Calculated properties

[r2SCAN+D3(BJ)-ATM] tetragonal Ge2O8TaY (I-4): m_e* = 1.70 m0
[r2SCAN+rVV10] monoclinic MnSb4Se7 (Cm): m_e* = 0.22 m0
[r2SCAN+rVV10] Rb3Ce2TbS6 (C2/m): m_e* = 1.00 m0
[DFT (r2SCAN)] trigonal potassium rhodium silver hydride K2RhAgH6 (P-3m1): m_e* = 0.66 m0
[DFT (r2SCAN)] rhombohedral rubidium actinium plutonium oxide Rb3Ac3PuO8 (R-3m): m_e* = 9.20 m0
[DFT (PBEsol)] HfTiRuPtSb2 (Cc) (remark: doubtful): m_e* = 0.71 m0
[r2SCAN+U+rVV10] triclinic F12FeSb2 (P-1): m_e* = 0.75 m0
[HLE16] monoclinic potassium thallium sulfide KTlS5 (Cm): m_e* = 1.21 m0
[DFT (r2SCAN)] monoclinic Ga2Li2Se3Te (C2): m_e* = 0.28 m0
[r2SCAN+rVV10] triclinic C8H7CuIN3 (P-1): m_e* = 9.30 m0
[r2SCAN+rVV10] monoclinic BBaBiSe4 (P21/m): m_e* = 0.55 m0
[DFT (PBEsol)] rock-salt ClNa, +2.25% equibiaxial strain in (110), other strain components zero: m_e* = 0.39 m0
[DFT (r2SCAN)] monoclinic barium osmium nitride Ba2OsN4 (P21/m): m_e* = 1.40 m0
[BEEF-vdW] Li2ZnSnTe4 (I-42m) (remark: doubtful): m_e* = 0.13 m0
[HLE17] In2Ga2AlP5 (I-4m2): m_e* = 0.13 m0
[r2SCAN+U] orthorhombic cadmium indium chromium oxide CdInCrO4 (Imma): m_e* = 0.32 m0